Computed values

Crystal & Theory & E_form(RPA) of the compound, normalized to one Tl atom [eV] \\
\hline
AuCu3-type LaTl3 & derived from the RPA on formation and cohesion (on PBEsol's orbitals) & -0.53 \\